{"formula": "Zn4Se3Te", "sg": "Pmm2", "case": "S substituting for Te, 1 in 4", "xc": "r2SCAN+D3(BJ)", "calculated maximum gap around the Fermi energy [eV]": 1.852, "calculated energy of the lowest unoccupied state relative to the highest occupied state [eV]": 1.852}
{"formula": "LiPRb2S4", "sg": "P-1", "xc": "r2SCAN+rVV10", "conduction-band effective mass [m0]": 1.50}